{"formula": "Ta2Sc5B12", "sg": "R-3m", "xc": "DFT-r2SCAN", "net magnetic moment μ [μ_B/atom]": 0.00}
{"formula": "AcMnTeO6", "sg": "Cc", "xc": "r2SCAN+U", "hole effective mass along b [m_e]": 4.0, "hole mass along an axis tilted 31° from [10−1] [m_e]": 5.0, "hole mass along an axis tilted 8° from [101] [m_e]": 16}
{"formula": "Mo3TiC2N2", "sg": "I4/mmm", "xc": "DFT-PBEsol", "average volume per atom [Å3/atom]": 9.9}
{"formula": "GaSiS", "sg": "R-3m", "xc": "SevenNet-l3i5 (machine-learned potential)", "remark": "doubtful: it includes the strain energy of another functional's geometry", "ΔEf [eV atom⁻¹]": -0.41}